{"formula": "gallium orthovanadate (GaVO4)", "sg": "#12", "case": "F atom occupying an O lattice site, 4i, frac. coords. 0.37 0 0.3, growth conditions minimizing the defect's E_form", "xc": "r²SCAN with HSE06 band edges", "remark": "further charges may be stable", "charge-state +1 formation energy (EF at the VB maximum) [eV]": -2.33, "charge-state 0 formation energy (EF at the VB maximum) [eV]": 0.60}
{"formula": "pectolite (Ca2HNaO9Si3)", "case": "H vacancy defect, in the growth environment that most promotes this defect", "xc": "r²SCAN with HSE06 band edges", "charge-state +1 formation energy (EF at the VB maximum) [eV]": 1.08, "charge-state 0 formation energy (EF at the VB maximum) [eV]": 1.59, "charge-state -1 formation energy (EF at the VB maximum) [eV]": 3.45}
{"formula": "3R-MoTe2", "sg": "R3m", "case": "interstitial H, in the growth that favours it most", "xc": "r²SCAN+rVV10 with HSE06 band edges", "remark": "further charges may be stable", "charge-state +1 formation energy (EF at the VB maximum) [eV]": 0.45, "charge-state 0 formation energy (EF at the VB maximum) [eV]": 1.66, "charge-state -3 formation energy (EF at the VB maximum) [eV]": 5.82}
{"formula": "Al7GaO12", "sg": "#148", "case": "Mn atom occupying a Ga lattice site, in the growth environment that most promotes this defect", "xc": "r²SCAN with HSE06 band edges", "charge-state +1 formation energy (EF at the VB maximum) [eV]": -2.89, "charge-state -1 formation energy (EF at the VB maximum) [eV]": 4.53, "charge-state -2 formation energy (EF at the VB maximum) [eV]": 12.19, "charge-state -3 formation energy (EF at the VB maximum) [eV]": 19.30, "charge-state -4 formation energy (EF at the VB maximum) [eV]": 27.09}
{"formula": "KSnO(PO4)", "sg": "Pna21", "case": "interstitial Sn, in the growth that favours it most", "xc": "r²SCAN with HSE06 band edges", "remark": "further charges may be stable", "charge-state +4 formation energy (EF at the VB maximum) [eV]": -4.97, "charge-state +3 formation energy (EF at the VB maximum) [eV]": -5.04, "charge-state +2 formation energy (EF at the VB maximum) [eV]": -4.70}
{"formula": "CuInSe3Zr", "sg": "#63", "case": "Nb atom occupying a Zr lattice site, in the growth environment that most promotes this defect", "xc": "r²SCAN with HSE06 band edges", "charge-state +1 formation energy (EF at the VB maximum) [eV]": 0.45, "charge-state 0 formation energy (EF at the VB maximum) [eV]": 0.70, "charge-state -1 formation energy (EF at the VB maximum) [eV]": 1.39}
{"formula": "SrLaSbTe", "sg": "R3m", "case": "Mn on La's site, in the growth that favours it most", "xc": "r²SCAN+rVV10 with HSE06 band edges", "remark": "further charges may be stable", "charge-state +4 formation energy (EF at the VB maximum) [eV]": 1.99, "charge-state +1 formation energy (EF at the VB maximum) [eV]": 1.61, "charge-state 0 formation energy (EF at the VB maximum) [eV]": 1.66, "charge-state -1 formation energy (EF at the VB maximum) [eV]": 1.81}
{"formula": "As4GeNa8", "sg": "#227", "case": "Sb atom occupying a Ge lattice site, in the growth environment that most promotes this defect", "xc": "r²SCAN with HSE06 band edges", "remark": "further charges may be stable", "charge-state +1 formation energy (EF at the VB maximum) [eV]": -0.15, "charge-state -1 formation energy (EF at the VB maximum) [eV]": 2.04}
{"formula": "Li3NaO4Si", "sg": "#88", "case": "H at an interstitial site, in the growth environment that most promotes this defect", "xc": "r²SCAN with HSE06 band edges", "charge-state +1 formation energy (EF at the VB maximum) [eV]": -1.69, "charge-state 0 formation energy (EF at the VB maximum) [eV]": 3.44, "charge-state -1 formation energy (EF at the VB maximum) [eV]": 7.02}
{"formula": "CdHgSeTe", "sg": "#160", "case": "Li atom occupying a Cd lattice site, in the growth environment that most promotes this defect", "xc": "r²SCAN+rVV10 with HSE06 band edges", "charge-state 0 formation energy (EF at the VB maximum) [eV]": 0.35, "charge-state -1 formation energy (EF at the VB maximum) [eV]": 0.38}
{"formula": "S4SeSr5", "sg": "#12", "case": "F atom occupying a Se lattice site, in the growth environment that most promotes this defect", "xc": "r²SCAN+rVV10 with HSE06 band edges", "remark": "further charges may be stable", "charge-state +1 formation energy (EF at the VB maximum) [eV]": -1.98, "charge-state 0 formation energy (EF at the VB maximum) [eV]": 1.25}
{"formula": "CdCsO9P3", "sg": "#62", "case": "Cs vacancy defect, in the growth environment that most promotes this defect", "xc": "r²SCAN with HSE06 band edges", "remark": "further charges may be stable", "charge-state 0 formation energy (EF at the VB maximum) [eV]": 1.36, "charge-state -1 formation energy (EF at the VB maximum) [eV]": 3.09}
{"formula": "rhombohedral dysprosium oxide fluoride", "case": "C atom occupying an O lattice site, in the growth environment that most promotes this defect", "xc": "r²SCAN with HSE06 band edges", "remark": "further charges may be stable", "charge-state +4 formation energy (EF at the VB maximum) [eV]": -7.70, "charge-state +3 formation energy (EF at the VB maximum) [eV]": -4.87, "charge-state +2 formation energy (EF at the VB maximum) [eV]": -2.42, "charge-state 0 formation energy (EF at the VB maximum) [eV]": 4.02, "charge-state -1 formation energy (EF at the VB maximum) [eV]": 7.54}
{"formula": "silver sesquioxide (Ag2O3)", "sg": "#43", "case": "Co atom occupying an Ag lattice site, in equilibrium with the host's decomposition products", "xc": "r²SCAN with HSE06 band edges", "remark": "further charges may be stable", "charge-state 0 formation energy (EF at the VB maximum) [eV]": 1.02}
{"formula": "AgCu3O2", "sg": "#166", "case": "Mg atom occupying a Cu lattice site, in the growth environment that most promotes this defect", "xc": "r²SCAN with HSE06 band edges", "remark": "further charges may be stable", "charge-state +1 formation energy (EF at the VB maximum) [eV]": 1.54, "charge-state 0 formation energy (EF at the VB maximum) [eV]": 3.34}
{"formula": "rutile TiO2", "sg": "P42/mnm", "case": "interstitial P, in the growth that favours it most", "xc": "r²SCAN with HSE06 band edges", "remark": "further charges may be stable", "charge-state +5 formation energy (EF at the VB maximum) [eV]": -12.98, "charge-state +4 formation energy (EF at the VB maximum) [eV]": -9.82}
{"formula": "Ba4In2Te2Se5", "sg": "P4/mbm", "case": "Se vacancy, site 2a at 0 0 0, in the growth that favours it most", "xc": "r²SCAN+rVV10 with HSE06 band edges", "charge-state +2 formation energy (EF at the VB maximum) [eV]": -1.60, "charge-state 0 formation energy (EF at the VB maximum) [eV]": 2.26}
{"formula": "Cu2CdGeTe2Se2", "sg": "Fmm2", "case": "Ge vacancy, in the growth that favours it most", "xc": "r²SCAN+rVV10 with HSE06 band edges", "charge-state +2 formation energy (EF at the VB maximum) [eV]": 2.23, "charge-state -1 formation energy (EF at the VB maximum) [eV]": 3.18, "charge-state -2 formation energy (EF at the VB maximum) [eV]": 3.27, "charge-state -3 formation energy (EF at the VB maximum) [eV]": 3.80}
{"formula": "dizinc titanate (Zn2TiO4)", "sg": "#95", "case": "Cl atom occupying an O lattice site, defect on 8d at 0.02, 0.26, 0.25, under the growth conditions where it forms most easily", "xc": "r²SCAN with HSE06 band edges", "remark": "further charges may be stable", "charge-state +1 formation energy (EF at the VB maximum) [eV]": -1.76, "charge-state 0 formation energy (EF at the VB maximum) [eV]": 1.77}
{"formula": "AsS3Sc", "sg": "#62", "case": "As self-interstitial, in the growth environment that most promotes this defect", "xc": "r²SCAN+rVV10 with HSE06 band edges", "remark": "further charges may be stable", "charge-state +3 formation energy (EF at the VB maximum) [eV]": -1.70, "charge-state +1 formation energy (EF at the VB maximum) [eV]": 0.69}
{"formula": "diberyllium carbide (Be2C)", "sg": "#225", "case": "C vacancy defect, in the growth environment that most promotes this defect", "xc": "r²SCAN with HSE06 band edges", "remark": "further charges may be stable", "charge-state +2 formation energy (EF at the VB maximum) [eV]": 0.79, "charge-state +1 formation energy (EF at the VB maximum) [eV]": 2.36}
{"formula": "GeSSe", "sg": "#14", "case": "Ge vacancy defect, in the growth environment that most promotes this defect", "xc": "r²SCAN+rVV10 with HSE06 band edges", "remark": "further charges may be stable", "charge-state +2 formation energy (EF at the VB maximum) [eV]": 0.13, "charge-state +1 formation energy (EF at the VB maximum) [eV]": 1.20, "charge-state 0 formation energy (EF at the VB maximum) [eV]": 2.09, "charge-state -1 formation energy (EF at the VB maximum) [eV]": 3.73, "charge-state -2 formation energy (EF at the VB maximum) [eV]": 5.53, "charge-state -4 formation energy (EF at the VB maximum) [eV]": 11.57}
{"formula": "delafossite LaCuO2", "sg": "R-3m", "case": "Mg on Cu's site, in the growth that favours it most", "xc": "r²SCAN with HSE06 band edges", "charge-state +1 formation energy (EF at the VB maximum) [eV]": 0.82, "charge-state 0 formation energy (EF at the VB maximum) [eV]": 3.48, "charge-state -1 formation energy (EF at the VB maximum) [eV]": 6.36, "charge-state -2 formation energy (EF at the VB maximum) [eV]": 10.04}
{"formula": "CoSbS", "sg": "Pbca", "case": "Se on S's site, in the growth that favours it most", "xc": "r²SCAN with HSE06 band edges", "charge-state 0 formation energy (EF at the VB maximum) [eV]": 0.15}